PbClF (001) [P4/nmm] on a BaTiO3 (100) [P4mm] substrate | r²SCAN+rVV10 | ideal work of separation 0.693 J/m² | smallest cross-interface atomic separation 2.61 Å | interface dipole -0.550 eV
AgSnIrS3 in Cmcm | DFT (r2SCAN) | shear modulus G 31.2 GPa | Young's modulus (Y) 82.6 GPa | lateral contraction ratio ν 0.33 | ρ_calc 6.76 g/cm^3 | bulk modulus 76.7 GPa | universal anisotropy index A^U 0.65
Na3Dy2BiTe6 in #12 | r²SCAN+rVV10 (remark: 4f levels left out) | ΔE_hull 5 meV/atom | ρ_calc 6.02 g/cm^3 | SOC-corrected formation energy -1.225 eV atom⁻¹
CaPd12Bi3 in #123 | DFT (r2SCAN) | absorptive part of the interband relative permittivity at 0.5 eV 68 | absorptive part of the interband relative permittivity at 0.75 eV 61 | absorptive part of the interband relative permittivity at 1 eV 40 | absorptive part of the interband relative permittivity at 1.25 eV 31 | absorptive part of the interband relative permittivity at 1.5 eV 30 | absorptive part of the interband relative permittivity at 2 eV 34
CaAu2Zn2 in #129 | DFT (r2SCAN) | 11 component of the elastic stiffness tensor in Voigt notation 75.5 GPa | 12 component of the elastic stiffness tensor in Voigt notation 75.0 GPa | 13 component of the elastic stiffness tensor in Voigt notation 83.0 GPa | 33 component of the elastic stiffness tensor in Voigt notation 109 GPa | 44 component of the elastic stiffness tensor in Voigt notation 18.3 GPa | 66 component of the elastic stiffness tensor in Voigt notation 15.4 GPa
Ag3PdSc3O8 in #12 | DFT (r2SCAN) | static ε_r 12.2
LaBi (100) [Fm-3m]/MoS2 (0001) [R3m] interface | r²SCAN+rVV10 with HSE06 band edges (remark: this method failed a lab check: a barrier's change between two metals on one substrate) | n-type barrier height 0.295 eV | p-type barrier height 1.12 eV
Mg2Zn2Ga7 in #12 | DFT (r2SCAN) | CIE L* 93 | a* 0.00 | CIELAB b* 0.00 | C*_ab 0.00
Ca2AgHgF8 in #2 | DFT (r2SCAN) | nearest-neighbour bond length d(Ag–F) 2.12 Å | nearest-neighbour bond length d(Hg–F) 2.28 Å | nearest-neighbour bond length d(Ca–F) 2.29 Å
Tl2HgSnSe4 in #121, valence-band holes | HSE06 with spin–orbit coupling | thermoelectric power (TEP) at 300 K with doping of 1e+18 per cubic centimetre 410 μV K⁻¹ | thermoelectric power (TEP) at 300 K with doping of 1e+19 per cubic centimetre 219 μV K⁻¹ | thermoelectric power (TEP) at 300 K with doping of 1e+20 per cubic centimetre 71 μV K⁻¹
Ba2CaLaSe4 in #10 | r²SCAN+rVV10 | E_form -2.31 eV atom⁻¹
Sm2Ru2O7 pyrochlore | DFT (r2SCAN) (remark: doubtful) | electronic DOS in a window of about ±0.4 eV centered on the Fermi energy 0.623 states/eV per atom | degree of spin polarisation around E_F 97.09 % | largest local spin magnetic moment μ_spin 4.908 Bohr magnetons